At the r2SCAN meta-GGA level, tetragonal WFe4NiAl4 (space group P4/nmm) (remark: the magnetic order is undecided) shows a ferromagnetic stabilization energy relative to the lowest competing magnetic order of 0.0 meV per magnetic atom.

At the r2SCAN meta-GGA level, orthorhombic MgTa2O6 (space group Cmmm) shows a calculated density of 7.76 g/cm^3 and a cohesive energy of the solid of 6.93 eV per atom.

At the DFT (PBEsol) level, tetragonal Y2CuO2 (space group I4/mmm) (wavelength: 555, thickness: 200) shows a minimum principal-axis plasma energy ħω_p,min of 0.68 eV, an intermediate principal plasma energy normalized to the largest of 1, a width of the transparency window above the lowest plasmon of 0.00 eV, a R at 555 nm of 29 %, a plasmonic FOM (−Re ε/Im ε) at 555 nm of 0.00 and a lightness in CIE L*a*b* colour space of 59.

According to DFT (PBE), Cs6HgP2Te (space group R-3m) has a calculated density of 3.90 g/cm^3, an energy relative to competing phases of 1 meV/atom and a cohesive energy of the solid of 1.96 eV per atom.

According to r2SCAN meta-GGA, tetragonal LaMnCuGa2 (space group I-4m2) has a largest atom-resolved magnetic moment of 3.82 Bohr magnetons, a magnetic polarization J of 0.00 T, a magnitude of the spin polarization at the Fermi level of 0.0 % and a ferromagnetic stabilization energy relative to the lowest competing magnetic order of -10.6 meV per magnetic atom.

According to r2SCAN, for one domain at 0 K, K2W4O13 (space group P6) has an absolute c-axis piezoelectric strain coefficient d33 of 46.5 pC/N.

According to r2SCAN meta-GGA, CsKBa2F6 (space group P21/m) has a calculated density of 4.34 g/cm^3, an energy relative to competing phases of 38 meV/atom and a cohesive energy of the solid of 4.72 eV per atom.

According to DFT (PBE), tetragonal La5Sn3 (space group I4/mcm) has a calculated density of 6.67 g/cm^3, a cohesive energy of the solid of 4.54 eV per atom and a DOS(EF) of 1.37 per eV per atom.

At the r2SCAN+rVV10 level, orthorhombic Pb2OBrCl (space group Cmme) shows a calculated density of 7.10 g/cm^3, an energy relative to competing phases of 35 meV/atom and a cohesive energy of the solid of 3.66 eV per atom.

At the r2SCAN meta-GGA level, orthorhombic Ti2O (space group Pnnm) shows an atomic volume of 12 Å3/atom.

According to r2SCAN meta-GGA, tetragonal Ca2ScSi2 (space group P4/mbm) has a formation energy from the elements of -0.5 eV per atom.

At the r2SCAN+rVV10 level, tetragonal Ni6GaGe (space group P4/mmm) (1:1 superlattice) shows a highest spin magnetic moment among all atomic sites of 0.316 Bohr magnetons.

At the r2SCAN meta-GGA level, orthorhombic W3CoB4 (space group Pmm2) shows a calculated density of 13.89 g/cm^3, an energy relative to competing phases of 78 meV/atom, a cohesive energy of the solid of 6.99 eV per atom and a DOS(EF) of 0.34 per eV per atom.

According to BEEF-vdW, CsRbK2F4 (space group P4/mmm) has a net spin moment of 0.0 Bohr magnetons per atom.

According to r2SCAN meta-GGA, trigonal Li6HfTi2N6 (space group P-3) has a formation energy from the elements of -1.3 eV per atom.

At the r2SCAN+rVV10 level, tetragonal RbMn4As3 (space group P4/mmm) shows a largest atom-resolved magnetic moment of 3.94 Bohr magnetons, a magnetic polarization J of 0.00 T and a ferromagnetic stabilization energy relative to the lowest competing magnetic order of -393 meV per magnetic atom.

Experiment gives Zn2SiO4 (R-3) a formation enthalpy of -1636.7 kJ/mol (298 K). At the r2SCAN meta-GGA level, tetragonal Zn2SiO4 (space group I-42d) shows a formation energy from the elements of -2.2 eV per atom.

According to r2SCAN+rVV10, rhombohedral PaCI (space group R-3m) has a calculated density of 8.30 g/cm^3, an energy relative to competing phases of 50 meV/atom and a cohesive energy of the solid of 6.23 eV per atom.

According to r2SCAN+rVV10, hexagonal TlMo3Se3 (space group P63/m) has a net spin moment of 0.0 Bohr magnetons per atom.

According to DFT (PBEsol), Li2V8Au3H7 (space group I-4m2) has an atomic volume of 10 Å3/atom.

At the r2SCAN+rVV10 level, tetragonal Mn2NiN (space group I4/mmm) shows an atomic volume of 11 Å3/atom.

At the DFT (PBE) level, monoclinic RbLuTiO4 (space group P21/m) shows a calculated density of 6.09 g/cm^3, an energy relative to competing phases of 83 meV/atom and a cohesive energy of the solid of 6.14 eV per atom.

At the r2SCAN meta-GGA level, tetragonal MnPbAs (space group P4/nmm) shows a largest atom-resolved magnetic moment of 3.88 Bohr magnetons, a magnetic polarization J of 0.00 T, a magnitude of the spin polarization at the Fermi level of 0.0 % and a ferromagnetic stabilization energy relative to the lowest competing magnetic order of -132.1 meV per magnetic atom.

At the DFT-LDA level, MgCN2 (space group C2/m) shows an atomic volume of 10 Å3/atom.